Computed values

crystal & space group & system & functional & remark & result \\
\hline
magnesium oxide MgO & - & complex formed by Sc incorporated on the Mg sublattice and Li incorporated on the Mg sublattice & PBE0 & - & binding energy Eb (Li_{Mg}⁰ + Sc_{Mg}⁺¹ → (Li_{Mg}-Sc_{Mg})⁺¹, energy cost of separating the pair) 0.17 eV; binding energy Eb (Li_{Mg}⁻¹ + Sc_{Mg}⁺¹ → (Li_{Mg}-Sc_{Mg})⁰, energy cost of separating the pair) 0.53 eV \\
NaLiHSiB3O8 & P21/c, no. 14 & - & DFT-r2SCAN & - & electric field gradient (EFG) Vzz at silicon nuclei 0.30 ×10²¹ V/m²; Si quadrupolar asymmetry parameter ηQ 0.53 \\
Cd3Zn2TeSe4 & Imm2 & (010) surface, ending in CdTe over CdSe, from the bulk band edges & r2SCAN+rVV10 & - & surface ionization potential 5.24 eV \\
InGeTe3 & R-3, no. 148 & - & r2SCAN + SOC & The undoped crystal's own electrons and holes change the coefficient by 10 μV/K or more up to 10¹⁹ per cm³ at 900 K, and the second set's often at heavier doping and lower temperature too. Those values hang on the gap, and on giving electrons and holes the same relaxation time. r2SCAN usually makes a gap too narrow. HSE06 gives these bands a gap of 0.95 eV & σ/τ (undoped, 600 K) 0.0063 ×10¹⁸ per Ω m s; σ/τ (undoped, 900 K) 0.14 ×10¹⁸ per Ω m s \\
tetragonal YOF & P4/nmm, no. 129 & - & DFT-r2SCAN & without LO-TO splitting & highest phonon wavenumber at q = 0 (without LO–TO splitting) 548 cm-1 \\
Na2SeO4 & Fddd & holes & r2SCAN + SOC & The holes are so heavy that they may hop rather than move in bands, which the calculation assumes & (PF/τ)_max (300 K) 14 ×10¹⁰ W/(m K² s); (PF/τ)_max (600 K) 16 ×10¹⁰ W/(m K² s); (PF/τ)_max (900 K) 16 ×10¹⁰ W/(m K² s) \\
C6H5O4N3 & P-1, no. 2 & - & DFT-r2SCAN & - & r2SCAN-calculated ε_inf 3.19 \\
monazite-type BiPO4 & - & C incorporated on the O sublattice, Wyckoff position 4e (0.35, 0.6, 0.04), at the chemical potential limit most favorable to the defect & r2SCAN with HSE06 band edges & further charges may be stable & formation energy at the VBM for charge state +4 -6.27 eV; formation energy at the VBM for charge state +3 -3.08 eV; formation energy at the VBM for charge state +2 -0.59 eV; formation energy at the VBM for charge state +1 1.67 eV; formation energy at the VBM for charge state 0 4.12 eV; formation energy at the VBM for charge state -1 6.86 eV \\
Y4Fe7Ge6 & Im-3m & - & DFT-r2SCAN & - & max. atomic-sphere spin moment ms 3.11 Bohr magnetons \\
Ba-Rh-Ir-Sn compound Ba2Rh3IrSn4 & P-4m2, no. 115 & - & DFT-r2SCAN & - & intraband plasma frequency 3.37 eV; vF,rms 4.12 ×10⁵ m/s; ρλ 19.2 ×10⁻¹⁶ Ω m²; minimum plasma energy ħω_p 1.69 eV; maximum plasma energy ħω_p 3.95 eV; best-axis ρλ 13.9 ×10⁻¹⁶ Ω m² \\
sodium chromium vanadium oxide Na3Cr2VO6 & C2/m, no. 12 & - & r2SCAN+U & - & magnetic moment 0.33 Bohr magnetons per atom \\
Y-Cu-Ga compound YCu4Ga8 & I4/mmm, no. 139 & - & DFT-r2SCAN & - & imaginary part of the interband dielectric function at 0.5 eV 108; imaginary part of the interband dielectric function at 0.75 eV 63; imaginary part of the interband dielectric function at 1 eV 54; imaginary part of the interband dielectric function at 1.25 eV 51; imaginary part of the interband dielectric function at 1.5 eV 55; imaginary part of the interband dielectric function at 2 eV 37 \\
scandium iron germanide ScFe3Ge2 & P63/mmc, no. 194 & - & DFT-r2SCAN & - & Fermi-level density of states 0.60 per eV per atom \\
nickel palladium antimonide Ni9PdSb2 & P4/mmm, no. 123 & - & DFT-r2SCAN & - & formation energy -0.04 eV per atom \\
L12 Ni3Sn & Pm-3m, no. 221 & under uniaxial strain of -0.8% in the [001] direction & DFT-PBEsol & - & softest optical mode frequency at q = 0 (negative if unstable) 146.4 cm-1 \\
Ca-Pt-In compound Ca2Pt2In & C2/c, no. 15 & - & DFT-r2SCAN & - & density of states at the Fermi energy including spin-orbit interaction 0.34 per eV per atom \\
CsGa3S5 & P21/c & at 600 K & r2SCAN+rVV10 & - & cubic anharmonic force as a percentage of the harmonic force at classical thermal displacements 26; 4ph percentage of the scattering rate of heat-carrying modes 17; coherence contribution to lattice thermal conductivity in percent 34 \\
LuPt2Ni & P4/mmm & - & WC & - & electronic density of states near the Fermi level (within about 0.2 eV) 0.771 states/eV per atom; mean Fermi speed 3.032 10⁵ m/s; spin polarization around the Fermi energy -37.51 %; largest atomic spin magnetic moment 0.365 Bohr magnetons \\
MgGeTeO6 & P-31c & Te vacancy & DFT-HSE06 & further charges may be stable & charge-state transition level (-1/-2) referenced to the VBM 3.61 eV \\
zinc manganese fluoride ZnMnF4 & C2/c, no. 15 & - & r2SCAN+U & - & K/μ 2.44; longitudinal wave speed cL 4.72 km/s; speed of sound (transverse waves) 2.43 km/s; average sound velocity 2.72 km/s; Debye temperature (ΘD) 358 K; κL,min 1.0 W m⁻¹ K⁻¹ \\
(110) RuTa2O7F surface & Cmmm, no. 65 & - & DFT-r2SCAN & - & surface energy σ 0.80 J/m² \\
MgTe2O5 & Pbcn, no. 60 & C incorporated on the O sublattice, 4c position, (x, y, z) = (0, 0.44, 0.25) & r2SCAN with HSE06 band edges & further charges may be stable & charge-state transition level (+4/+2) under the CBM 3.06 eV; charge-state transition level (+2/-1) referenced to the VBM 1.18 eV; charge-state transition level (+2/-1) under the CBM 2.19 eV; charge-state transition level (-1/-2) referenced to the VBM 1.34 eV; charge-state transition level (-1/-2) under the CBM 2.03 eV \\
YCu2Zn5 & Immm & - & DFT-r2SCAN & - & bulk resistivity times mean free path along the axis where the product is largest 12.5 ×10⁻¹⁶ Ω m² \\
SrCa3O4 & Pm-3m & +2% biaxial strain in the (001) plane & DFT-r2SCAN & - & static dielectric constant κ 22.9 \\